CeHf3O8 [P1]
functional: r2SCAN
EFG Vzz (Ce): 9.17 ×10²¹ V/m²
Ce quadrupolar asymmetry parameter ηQ: 0.90

MgLi3Na3Br8 [#166]
functional: r2SCAN+rVV10
hull distance: 8 meV per atom
energy of cohesion: 3.21 eV atom⁻¹
crystal density: 3.47 g/cc

TiAlLa3S7 [#173], neutral missing Al atom, Al-rich
functional: r2SCAN
E_form: 2.97 eV

Ag6AuSn [P-6m2]
functional: r2SCAN
elastic modulus c11: 143 GPa
elastic modulus c12: 88.1 GPa
elastic modulus c13: 73.2 GPa
elastic modulus c33: 156 GPa
elastic modulus c44: 24.1 GPa